Calculated properties

When Ti6Be23 (space group Fm-3m) is calculated with DFT (r2SCAN), the mean atoms-in-molecules (AIM) charge on Ti is 1.04 e.

We ran r²SCAN+SOC on ordered CuGaSe₁.₅S₀.₅ (space group C2) (remark: The undoped crystal's own electrons and holes change the coefficient by 10 μV/K or more up to 10¹⁸ per cm³ at 900 K, and the second set's often at heavier doping and lower temperature too. Those values hang on the gap, and on giving electrons and holes the same relaxation time. r2SCAN usually makes a gap too narrow. HSE06 gives these bands a gap of 1.51 eV) and found that its undoped thermopower at 600 K with ∇T along the direction of best electrical conduction is -372 uV/K, its undoped thermopower at 900 K with ∇T along the direction of best electrical conduction is -269 uV/K, its Seebeck coefficient S of the undoped material at 600 K along the axis of second-highest conductivity is -510 uV/K, its Seebeck coefficient S of the undoped material at 900 K along the axis of second-highest conductivity is -319 uV/K, its 600 K undoped thermopower along the axis of third-highest σ is -456 uV/K and its 900 K undoped thermopower along the axis of third-highest σ is -298 uV/K.

When a strontium self-interstitial (Srᵢ) in rock salt strontia (space group Fm3̄m) (at the allowed chemical potentials that minimize its formation energy) is calculated with r²SCAN with HSE06 band edges (remark: further charges may be stable), the formation energy (EF = Eg/2) is 3.69 eV.

When Na₂BaInF₈ (space group P2/m) is calculated with hybrid DFT (HSE06), the calculated direct band gap is 2.77 eV.

We ran r²SCAN+rVV10 with HSE06 band edges on an iron dopant on an antimony site (FeSb) in antimony(III) selenide (space group C2/m) (4i site at (0.3, 0, 0.86), under the growth conditions most favorable for the defect) and found that its formation energy (EF = Eg/2) is 0.11 eV.

We ran DFT (r2SCAN) on Bi2MnTiO6 (space group R3) and found that its net spin moment is 0.00 μB per atom.

When the boron-magnesium pair (BN–MgB) in h-boron nitride is calculated with PBE0 (remark: B_N–Mg_B(-3) has rearranged away from the named sites; B_N–Mg_B(-3) may not be converged), the (1-/3-) charge transition level above the VBM is 5.48 eV.

When Y₃Ir₂AgIn₃ (space group P6̄2m) (external pressure of 8 GPa) is calculated with DFT-PBEsol, the average volume per atom is 19.7 Å^3/atom.

When migration of the vanadium interstitial in indium sesquioxide (space group Ia3̄) (bixbyite, triply positive, unpaired electrons: 2) is calculated with DFT (r2SCAN), the Em (3D) is 1.69 eV.

When CaIrIn₂Al₂ (space group Pmma) is calculated with DFT (r2SCAN), the DOS at EF with SOC is 0.21 per eV per atom.

We ran r²SCAN+rVV10 on Fr₄AmO₄ (space group C2/m) and found that its saturation magnetisation μ_0M_s is 0.25 T.

When KBeGaAs₂ (space group C2/m) is calculated with r²SCAN shifted to the HSE06 gap, the calculated blueshift of the absorption onset from the bandgap is 0.10 eV, the optical absorption edge at 10 μm⁻¹ (direct transitions only) is 2.70 eV, the α_dir(589 nm) is 2.2 per μm and the ideal solar cell efficiency for a 0.5 μm thick absorber with direct absorption only is 28.2 %.

We ran DFT (r2SCAN) on YNiPb (space group Pnma) and found that its root-mean-square displacement of Y along one axis at 0 K is 0.042 angstrom, its root-mean-square displacement of Ni along one axis at 0 K is 0.049 angstrom and its root-mean-square displacement of Pb along one axis at 0 K is 0.033 angstrom.

When La5Co6 (space group Cmmm) is calculated with DFT (r2SCAN), the n(La 5d) per atom summed over filled states is 2.3, the DOS-weighted average of E − EF over occupied La 5d states is -1.74 eV, the n(La 4f) per atom summed over filled states is 0.2, the DOS-weighted average of E − EF over occupied La 4f states is -1.35 eV, the n(Co 3d) per atom summed over filled states is 7.8 and the DOS-weighted average of E − EF over occupied Co 3d states is -2.12 eV.

We ran r²SCAN+U on molybdenum trifluoride (space group R3̄c) and found that its incompressibility is 26 GPa.

When Ni₂GeF₈ (space group C2/m) is calculated with r²SCAN+U (remark: without LO-TO splitting), the highest Γ-point phonon frequency is 656 1/cm.